Al4GaSb5 (No. 44) | HSE | lattice thermal conductivity along the a axis at 300 K from the Boltzmann transport equation with HSE06 44.79 W/mK | lattice contribution to the thermal conductivity along b at 300 K (Boltzmann transport, HSE06 hybrid functional) 33.96 W/mK | BTE-predicted c-direction phonon thermal conductivity κph at 300 K in HSE06 39.25 W/mK | cutoff MFP giving half of the total lattice thermal conductivity at 300 K by the BTE with the HSE06 hybrid functional 775.9 nm | Tr(κL)/3 of the isotope-pure crystal at 300 K from the phonon Boltzmann equation with HSE06 40.18 W/mK | relative contribution of four-phonon processes to the scattering of heat-carrying modes at 300 K, from the Boltzmann transport equation with HSE06 15.0 %
Cd4Te5Zn (No. 160) | HSE | lattice thermal conductivity along the a axis at 300 K from the Boltzmann transport equation with HSE06 4.66 W/mK | lattice contribution to the thermal conductivity along b at 300 K (Boltzmann transport, HSE06 hybrid functional) 4.66 W/mK | BTE-predicted c-direction phonon thermal conductivity κph at 300 K in HSE06 4.48 W/mK | cutoff MFP giving half of the total lattice thermal conductivity at 300 K by the BTE with the HSE06 hybrid functional 129.2 nm | Tr(κL)/3 of the isotope-pure crystal at 300 K from the phonon Boltzmann equation with HSE06 4.66 W/mK | relative contribution of four-phonon processes to the scattering of heat-carrying modes at 300 K, from the Boltzmann transport equation with HSE06 20.0 %
wolframite-type ScTaO4 (P2/c) | HSE | lattice thermal conductivity along the a axis at 300 K from the Boltzmann transport equation with HSE06 9.94 W/mK | lattice contribution to the thermal conductivity along b at 300 K (Boltzmann transport, HSE06 hybrid functional) 7.02 W/mK | BTE-predicted c-direction phonon thermal conductivity κph at 300 K in HSE06 12.05 W/mK | cutoff MFP giving half of the total lattice thermal conductivity at 300 K by the BTE with the HSE06 hybrid functional 41.8 nm | Tr(κL)/3 of the isotope-pure crystal at 300 K from the phonon Boltzmann equation with HSE06 9.68 W/mK | relative contribution of four-phonon processes to the scattering of heat-carrying modes at 300 K, from the Boltzmann transport equation with HSE06 3.2 %
CuS4Y5 (No. 12) | HSE (remark: without scattering by electrons; metallic, and in good metals electrons carry most of the heat; the lattice part leaves out scattering by electrons, so may be too high) | lattice thermal conductivity along the a axis at 300 K from the Boltzmann transport equation with HSE06 11.43 W/mK | lattice contribution to the thermal conductivity along b at 300 K (Boltzmann transport, HSE06 hybrid functional) 12.92 W/mK | BTE-predicted c-direction phonon thermal conductivity κph at 300 K in HSE06 11.59 W/mK | Tr(κL)/3 of the isotope-pure crystal at 300 K from the phonon Boltzmann equation with HSE06 11.83 W/mK | largest principal value of the lattice thermal conductivity tensor at 300 K (HSE06, phonon BTE) 12.92 W/mK